cubic cobalt rhodite in Fd-3m, double counting: following, bands: pbesol, kelvin: 600 by PBEsol+DMFT at 600 K, paramagnetic → DMFT band gap in the paramagnetic phase 2.1 eV, largest long-time local moment (z component, paramagnetic DMFT) 2.86 μB, largest single-axis instantaneous local moment from dynamical mean-field theory 2.89 μB